r2SCAN+U predicts that Ba<sub>2</sub>YCr<sub>3</sub>O<sub>7</sub> in Pmmm has an isochoric heat capacity (50 K) of 43 J/(mol K), an isochoric heat capacity (100 K) of 121 J/(mol K), an isochoric heat capacity (200 K) of 221 J/(mol K), an isochoric heat capacity (298 K) of 265 J/(mol K), an isochoric heat capacity (600 K) of 307 J/(mol K) and an isochoric heat capacity (1000 K) of 317 J/(mol K).